Benchmark for δ-TiN

Heat capacity at 300 K
- calculated, DFT-LDA: 36.54 J/(K mol TiN)
- calculated, r²SCAN, quasi-harmonic to first order, at constant pressure, with the electrons' part, if any: 37.8 J/(K mol TiN)
- calculated, DFT (PBEsol): 37.24 J/(K mol TiN)
- calculated, first-order quasi-harmonic phonons in HSE06 (with r²SCAN's k-mesh correction): 37.4 J/(K mol TiN)
- calculated, PET-OMAD-S (machine-learned potential): 36.76 J/(K mol TiN)
- calculated, DFT (r2SCAN): 37.52 J/(K mol TiN)
- experiment: 36.2 J/(mol K) (heat capacity)
- experiment: 37.07 J/(mol K) (heat capacity, rock-salt, 298 K)

Shear modulus
- calculated, DFT-LDA: 213.2 GPa
- calculated, revPBE+D3: 210 GPa
- calculated, LAK: 188.1 GPa
- calculated, optB86b-vdW: 196 GPa
- calculated, B3LYP: 193 GPa
- calculated, optB88-vdW: 190.3 GPa
- calculated, DFT (PBE): 186.3 GPa
- calculated, GFN1-xTB (tight binding): 102.7 GPa
- calculated, RPBE: 176.1 GPa
- calculated, rVV10: 179.9 GPa
- calculated, DFT (r2SCAN): 202 GPa
- calculated, PBE0: 208 GPa
- calculated, vdW-DF2: 165 GPa
- calculated, DFT (PBEsol): 200.7 GPa
- experiment: 192 GPa (cubic)
- experiment: 173 GPa (Brillouin scattering)
- experiment: 210 GPa (polycrystal, 298 K)

Poisson's ratio
- calculated, B3LYP: 0.228
- calculated, DFT (r2SCAN): 0.224
- calculated, PBE+D3: 0.223
- calculated, hybrid DFT (HSE06): 0.227
- calculated, PET-MAD-S 1.6 (machine-learned potential): 0.247
- calculated, optB88-vdW: 0.226
- calculated, PBE0: 0.23
- calculated, DFT-LDA: 0.229
- calculated, rev-vdW-DF2: 0.224
- calculated, HSE06+D3: 0.223
- calculated, DFT (PBE): 0.226
- calculated, rSCAN: 0.235
- calculated, SevenNet-l3i5 (machine-learned potential): 0.292
- calculated, DFT (PBEsol): 0.227
- experiment: 0.25
- experiment: 0.19 (cubic)